Simulation summary

Cd2OSe (I-42d), p-type conduction by HSE06+SOC -> Seebeck coefficient at room temperature and a carrier concentration of 1e+18 cm⁻³ 565 μV K⁻¹, Seebeck coefficient at room temperature and a carrier concentration of 1e+19 cm⁻³ 370 μV K⁻¹, Seebeck coefficient at room temperature and a carrier concentration of 1e+20 cm⁻³ 192 μV K⁻¹, Seebeck coefficient at room temperature and a carrier concentration of 1e+21 cm⁻³ 76 μV K⁻¹
Sc3O3(PO4) (R3m), conduction electrons by HSE06+SOC -> Seebeck coefficient at room temperature and a carrier concentration of 1e+18 cm⁻³ -755 μV K⁻¹, Seebeck coefficient at room temperature and a carrier concentration of 1e+19 cm⁻³ -557 μV K⁻¹, Seebeck coefficient at room temperature and a carrier concentration of 1e+20 cm⁻³ -358 μV K⁻¹, Seebeck coefficient at room temperature and a carrier concentration of 1e+21 cm⁻³ -157 μV K⁻¹
Pd2GeO6 (C2/m), p-type conduction by r2SCAN+SOC -> Seebeck coefficient at room temperature and a carrier concentration of 1e+18 cm⁻³ 689 μV K⁻¹, Seebeck coefficient at room temperature and a carrier concentration of 1e+19 cm⁻³ 491 μV K⁻¹, Seebeck coefficient at room temperature and a carrier concentration of 1e+20 cm⁻³ 296 μV K⁻¹, Seebeck coefficient at room temperature and a carrier concentration of 1e+21 cm⁻³ 127 μV K⁻¹
TmVO4 (I41/amd), holes by r2SCAN+SOC -> Seebeck coefficient at room temperature and a carrier concentration of 1e+18 cm⁻³ 713 μV K⁻¹, Seebeck coefficient at room temperature and a carrier concentration of 1e+19 cm⁻³ 514 μV K⁻¹, Seebeck coefficient at room temperature and a carrier concentration of 1e+20 cm⁻³ 318 μV K⁻¹, Seebeck coefficient at room temperature and a carrier concentration of 1e+21 cm⁻³ 139 μV K⁻¹
Sr2TeF2 (I4/mmm), conduction electrons by r2SCAN+SOC -> Seebeck coefficient at room temperature and a carrier concentration of 1e+18 cm⁻³ -601 μV K⁻¹, Seebeck coefficient at room temperature and a carrier concentration of 1e+19 cm⁻³ -405 μV K⁻¹, Seebeck coefficient at room temperature and a carrier concentration of 1e+20 cm⁻³ -217 μV K⁻¹, Seebeck coefficient at room temperature and a carrier concentration of 1e+21 cm⁻³ -57 μV K⁻¹
Ga4GeSb2Te (I-42m), p-type conduction by HSE06+SOC -> Seebeck coefficient at room temperature and a carrier concentration of 1e+18 cm⁻³ 371 μV K⁻¹, Seebeck coefficient at room temperature and a carrier concentration of 1e+19 cm⁻³ 200 μV K⁻¹, Seebeck coefficient at room temperature and a carrier concentration of 1e+20 cm⁻³ 76 μV K⁻¹
half-Heusler MgCuSb, p-type conduction by HSE06+SOC -> Seebeck coefficient at room temperature and a carrier concentration of 1e+18 cm⁻³ -1 μV K⁻¹, Seebeck coefficient at room temperature and a carrier concentration of 1e+19 cm⁻³ 0 μV K⁻¹, Seebeck coefficient at room temperature and a carrier concentration of 1e+20 cm⁻³ 1 μV K⁻¹, Seebeck coefficient at room temperature and a carrier concentration of 1e+21 cm⁻³ 10 μV K⁻¹
As2Se3 (R-3m), conduction electrons by r2SCAN+SOC (remark: The undoped crystal's own electrons and holes change the coefficient by 10 μV/K or more up to 10¹⁸ per cm³ at 600 K and up to 10¹⁹ at 900 K, and the second set's often at heavier doping and lower temperature too. Those values hang on the gap, and on giving electrons and holes the same relaxation time. r2SCAN usually makes a gap too narrow. HSE06 gives these bands a gap of 0.74 eV) -> Seebeck coefficient at room temperature and a carrier concentration of 1e+18 cm⁻³ -335 μV K⁻¹, Seebeck coefficient at room temperature and a carrier concentration of 1e+19 cm⁻³ -191 μV K⁻¹, Seebeck coefficient at room temperature and a carrier concentration of 1e+20 cm⁻³ -93 μV K⁻¹, Seebeck coefficient at room temperature and a carrier concentration of 1e+21 cm⁻³ -47 μV K⁻¹
CsPO2F2 (Pnma), p-type conduction by r2SCAN+SOC (remark: The holes are so heavy that they may hop rather than move in bands, which the calculation assumes) -> Seebeck coefficient at room temperature and a carrier concentration of 1e+18 cm⁻³ 795 μV K⁻¹, Seebeck coefficient at room temperature and a carrier concentration of 1e+19 cm⁻³ 597 μV K⁻¹, Seebeck coefficient at room temperature and a carrier concentration of 1e+20 cm⁻³ 398 μV K⁻¹, Seebeck coefficient at room temperature and a carrier concentration of 1e+21 cm⁻³ 198 μV K⁻¹
In2SnSe (I-42d), p-type conduction by r2SCAN+SOC (remark: The undoped crystal's own electrons and holes change the coefficient by 10 μV/K or more up to 10¹⁹ per cm³ at 300 K, up to 10²⁰ at 600 K and up to 10²⁰ at 900 K, and the second set's often at heavier doping and lower temperature too. Those values, of which some even have their sign reversed, hang on the gap, and on giving electrons and holes the same relaxation time. r2SCAN can close a real gap) -> Seebeck coefficient at room temperature and a carrier concentration of 1e+18 cm⁻³ -36 μV K⁻¹, Seebeck coefficient at room temperature and a carrier concentration of 1e+19 cm⁻³ 141 μV K⁻¹, Seebeck coefficient at room temperature and a carrier concentration of 1e+20 cm⁻³ 126 μV K⁻¹, Seebeck coefficient at room temperature and a carrier concentration of 1e+21 cm⁻³ 68 μV K⁻¹
Zr3AlC2 MAX phase, conduction electrons by r2SCAN+SOC (remark: The undoped crystal's own electrons and holes change the coefficient by 10 μV/K or more up to 10²¹ per cm³ at 300 K, up to 10²¹ at 600 K and up to 10²¹ at 900 K, and the second set's often at heavier doping and lower temperature too. Those values, of which some even have their sign reversed, hang on the overlap, and on giving electrons and holes the same relaxation time. r2SCAN can close a real gap. HSE06 gives these bands no gap) -> Seebeck coefficient at room temperature and a carrier concentration of 1e+18 cm⁻³ 7 μV K⁻¹, Seebeck coefficient at room temperature and a carrier concentration of 1e+19 cm⁻³ 7 μV K⁻¹, Seebeck coefficient at room temperature and a carrier concentration of 1e+20 cm⁻³ 7 μV K⁻¹
GeS2 (P4_2/nmc), p-type conduction by HSE06+SOC -> Seebeck coefficient at room temperature and a carrier concentration of 1e+18 cm⁻³ 697 μV K⁻¹, Seebeck coefficient at room temperature and a carrier concentration of 1e+19 cm⁻³ 498 μV K⁻¹, Seebeck coefficient at room temperature and a carrier concentration of 1e+20 cm⁻³ 300 μV K⁻¹, Seebeck coefficient at room temperature and a carrier concentration of 1e+21 cm⁻³ 110 μV K⁻¹
TlC3H2S (P-1), p-type conduction by r2SCAN+SOC -> Seebeck coefficient at room temperature and a carrier concentration of 1e+18 cm⁻³ 645 μV K⁻¹, Seebeck coefficient at room temperature and a carrier concentration of 1e+19 cm⁻³ 447 μV K⁻¹, Seebeck coefficient at room temperature and a carrier concentration of 1e+20 cm⁻³ 252 μV K⁻¹, Seebeck coefficient at room temperature and a carrier concentration of 1e+21 cm⁻³ 79 μV K⁻¹
K2NaAlP2 (Ibam), p-type conduction by r2SCAN+SOC -> Seebeck coefficient at room temperature and a carrier concentration of 1e+18 cm⁻³ 642 μV K⁻¹, Seebeck coefficient at room temperature and a carrier concentration of 1e+19 cm⁻³ 444 μV K⁻¹, Seebeck coefficient at room temperature and a carrier concentration of 1e+20 cm⁻³ 245 μV K⁻¹, Seebeck coefficient at room temperature and a carrier concentration of 1e+21 cm⁻³ 67 μV K⁻¹
monoclinic Y2WO6, conduction electrons by r2SCAN+SOC (remark: The electrons are so heavy that they may hop rather than move in bands, which the calculation assumes) -> Seebeck coefficient at room temperature and a carrier concentration of 1e+18 cm⁻³ -764 μV K⁻¹, Seebeck coefficient at room temperature and a carrier concentration of 1e+19 cm⁻³ -565 μV K⁻¹, Seebeck coefficient at room temperature and a carrier concentration of 1e+20 cm⁻³ -367 μV K⁻¹, Seebeck coefficient at room temperature and a carrier concentration of 1e+21 cm⁻³ -170 μV K⁻¹
CaSc2O4 (Pnma), p-type conduction by HSE06+SOC -> Seebeck coefficient at room temperature and a carrier concentration of 1e+18 cm⁻³ 621 μV K⁻¹, Seebeck coefficient at room temperature and a carrier concentration of 1e+19 cm⁻³ 423 μV K⁻¹, Seebeck coefficient at room temperature and a carrier concentration of 1e+20 cm⁻³ 234 μV K⁻¹, Seebeck coefficient at room temperature and a carrier concentration of 1e+21 cm⁻³ 92 μV K⁻¹
Ca3Ga5 (Cmcm), electrons by HSE06+SOC -> Seebeck coefficient at room temperature and a carrier concentration of 1e+20 cm⁻³ 6 μV K⁻¹
Cu2ZnSiTe2S2 (C2), conduction electrons by r2SCAN+SOC -> Seebeck coefficient at room temperature and a carrier concentration of 1e+18 cm⁻³ -310 μV K⁻¹, Seebeck coefficient at room temperature and a carrier concentration of 1e+19 cm⁻³ -166 μV K⁻¹, Seebeck coefficient at room temperature and a carrier concentration of 1e+20 cm⁻³ -79 μV K⁻¹, Seebeck coefficient at room temperature and a carrier concentration of 1e+21 cm⁻³ -32 μV K⁻¹
Zr2TiNi3PdAs4 (Pm), p-type conduction by HSE06+SOC -> Seebeck coefficient at room temperature and a carrier concentration of 1e+18 cm⁻³ 1 μV K⁻¹, Seebeck coefficient at room temperature and a carrier concentration of 1e+19 cm⁻³ 1 μV K⁻¹, Seebeck coefficient at room temperature and a carrier concentration of 1e+20 cm⁻³ 5 μV K⁻¹, Seebeck coefficient at room temperature and a carrier concentration of 1e+21 cm⁻³ 25 μV K⁻¹
Cd3Te2S (P3m1), holes by HSE06+SOC -> Seebeck coefficient at room temperature and a carrier concentration of 1e+18 cm⁻³ 393 μV K⁻¹, Seebeck coefficient at room temperature and a carrier concentration of 1e+19 cm⁻³ 206 μV K⁻¹, Seebeck coefficient at room temperature and a carrier concentration of 1e+20 cm⁻³ 58 μV K⁻¹, Seebeck coefficient at room temperature and a carrier concentration of 1e+21 cm⁻³ 34 μV K⁻¹
CsAu2F7 (C2/c), conduction electrons by HSE06+SOC -> Seebeck coefficient at room temperature and a carrier concentration of 1e+18 cm⁻³ -738 μV K⁻¹, Seebeck coefficient at room temperature and a carrier concentration of 1e+19 cm⁻³ -540 μV K⁻¹, Seebeck coefficient at room temperature and a carrier concentration of 1e+20 cm⁻³ -341 μV K⁻¹, Seebeck coefficient at room temperature and a carrier concentration of 1e+21 cm⁻³ -135 μV K⁻¹
Ba2SeS (R-3m), p-type conduction by r2SCAN+SOC -> Seebeck coefficient at room temperature and a carrier concentration of 1e+18 cm⁻³ 548 μV K⁻¹, Seebeck coefficient at room temperature and a carrier concentration of 1e+19 cm⁻³ 354 μV K⁻¹, Seebeck coefficient at room temperature and a carrier concentration of 1e+20 cm⁻³ 185 μV K⁻¹, Seebeck coefficient at room temperature and a carrier concentration of 1e+21 cm⁻³ 98 μV K⁻¹
NH4Ga(NH3)F4 (C2/m), p-type conduction by HSE06+SOC -> Seebeck coefficient at room temperature and a carrier concentration of 1e+18 cm⁻³ 756 μV K⁻¹, Seebeck coefficient at room temperature and a carrier concentration of 1e+19 cm⁻³ 558 μV K⁻¹, Seebeck coefficient at room temperature and a carrier concentration of 1e+20 cm⁻³ 359 μV K⁻¹, Seebeck coefficient at room temperature and a carrier concentration of 1e+21 cm⁻³ 156 μV K⁻¹
SrAu2GeSe4 (I222), p-type conduction by HSE06+SOC -> Seebeck coefficient at room temperature and a carrier concentration of 1e+18 cm⁻³ 420 μV K⁻¹, Seebeck coefficient at room temperature and a carrier concentration of 1e+19 cm⁻³ 226 μV K⁻¹, Seebeck coefficient at room temperature and a carrier concentration of 1e+20 cm⁻³ 71 μV K⁻¹